Calculated properties

PBE+U gives Cr2FeLi3O6 (C2/m, #12) a volume of the unit cell (Z = 2) of 221.5 Å³.
r2SCAN+SOC predicts that RbAgPbF6 (P312) has a volume of the unit cell (9 atoms) of 184.5 Å³ and a volume per atom of 20.50 Å³.
DFT (PBE) gives KHS (R3m) a volume of the unit cell (hexagonal axes) of 217.3 Å³ and a number of formula units Z of 3.
r2SCAN meta-GGA predicts that N18NbTaV16 (P-6m2, #187) has a volume of the unit cell of 632.2 Å³, a number of atoms in the cell of 72 and a volume per atom of 8.780 Å³.
r2SCAN+rVV10 gives CaLi2Se2 (P-3m1, #164) a volume of the unit cell of 104.8 Å³, a number of atoms in the cell of 5 and a volume per atom of 20.95 Å³.
DFT (PBEsol) predicts that Cu2Ge3O8 (C2/m) (remark: not the ground state) has a volume of the unit cell of 269.5 Å³, a number of formula units Z of 2 and a volume per atom of 10.36 Å³.
r2SCAN meta-GGA gives AuCu3O12Sc4 (Pm, #6) a volume of the unit cell of 221.4 Å³ and a number of atoms in the cell of 20.
DFT-LDA gives N2SiZn (R-3m, #166) a volume of the unit cell (hexagonal axes) of 100.6 Å³, a number of formula units Z of 3 and a volume per atom of 8.380 Å³.
MACE-MPA-0 (machine-learned potential) predicts that MoSSc2 (R-3m, #166) has a volume of the unit cell (hexagonal axes) of 224.3 Å³ and a number of formula units Z of 3.
r2SCAN meta-GGA predicts that Zr6Pd7Al16 (Fm-3m) has a volume of the unit cell of 1892 Å³ and a number of atoms in the cell of 116.
DFT-LDA predicts that Sr2SiO4 (Fddd) has a volume of the unit cell of 813.8 Å³, a number of formula units Z of 8 and a volume per atom of 14.53 Å³.
r2SCAN+D4 predicts that S (P3121, #152) has a volume of the unit cell of 75.56 Å³, a number of atoms in the cell of 3 and a volume per atom of 25.19 Å³.
r2SCAN meta-GGA gives Fe4GaV3 (Pmmm, #47) (remark: doubtful) a volume of the unit cell of 101.2 Å³ and a number of atoms in the cell of 8.
r2SCAN meta-GGA predicts that RbGd2CuSe4 (Cmcm) has a volume of the unit cell (Z = 4) of 862.1 Å³.
r2SCAN meta-GGA predicts that EuO6SiTe (P312, #149) has a volume of the unit cell of 114.7 Å³, a number of formula units Z of 1 and a volume per atom of 12.74 Å³.
r2SCAN+rVV10 gives S4SeTe2Y4 (C2/m, #12) a volume of the unit cell (22 atoms) of 582.8 Å³ and a volume per atom of 26.49 Å³.
r2SCAN meta-GGA predicts that NbSbTa (P4/nmm, #129) has a volume of the unit cell (6 atoms) of 120.1 Å³ and a volume per atom of 20.01 Å³.
DFT-LDA predicts that CSi (P-6m2, #187) has a volume of the unit cell of 53.10 Å³, a number of formula units Z of 2 and a volume per atom of 13.28 Å³.
r2SCAN meta-GGA predicts that C3NbTaTi (Imm2, #44) has a volume of the unit cell (Z = 2) of 130.2 Å³ and a volume per atom of 10.85 Å³.
PET-OMat-S (machine-learned potential) gives Al3P3S3Tl2 (Pmm2, #25) a volume of the unit cell of 270.3 Å³, a number of atoms in the cell of 11 and a volume per atom of 24.57 Å³.
PW91 gives AgTi (P-3m1, #164) a volume of the unit cell of 70.47 Å³ and a number of formula units Z of 2.
DFT-LDA predicts that Ta3TiC4 (Pmmm) has a volume of the unit cell (8 atoms) of 84.21 Å³.
r2SCAN meta-GGA gives Ag7Cu2 (P-31m, #162) a volume of the unit cell of 144.8 Å³, a number of atoms in the cell of 9 and a volume per atom of 16.09 Å³.
r2SCAN meta-GGA gives Ge3N4O2Si (P1, #1) a volume of the unit cell of 127.1 Å³ and a number of atoms in the cell of 10.
HSE06 hybrid DFT predicts that AgCdCuGeSe4 (I-4, #82) has a volume of the unit cell of 399.2 Å³, a number of formula units Z of 2 and a volume per atom of 24.95 Å³.
vdW-DF3-opt2 gives Cs2Hg3I8 (Cm, #8) a volume of the unit cell of 1144 Å³ and a number of formula units Z of 2.
MACE-MPA-0 (machine-learned potential) gives InYAl2N4 (P3m1) a volume of the unit cell of 110.5 Å³, a number of formula units Z of 1 and a volume per atom of 13.81 Å³.
DFT (PBE) predicts that Mn6Sn6Zr (P6/mmm, #191) has a volume of the unit cell (Z = 1) of 226.1 Å³.
r2SCAN+rVV10 gives Mo2Ti (P-3m1, #164) a volume of the unit cell (Z = 1) of 46.80 Å³.
PBE+D3(BJ) predicts that AuF2H2Sc (R3m, #160) has a volume of the unit cell (hexagonal axes) of 243.6 Å³, a number of atoms in the cell of 18 and a volume per atom of 13.53 Å³.
DFT (PBEsol) predicts that antifluorite Cl6K2Re (Fm-3m, #225) (remark: not the ground state) has a volume of the unit cell of 933.9 Å³ and a number of atoms in the cell of 36.
vdW-DF gives S2Se4Sn2Zr (P3m1, #156) a volume of the unit cell of 253.1 Å³ and a number of atoms in the cell of 9.